Simulation summary

| compound | symmetry | theory | absolute difference between the RPA and DFT formation energies [eV/atom] |
|---|---|---|---|
| TaRhO$_{4}$ | #109 | derived from r²SCAN and from the RPA on formation and cohesion (on r²SCAN's orbitals) | 0.08 |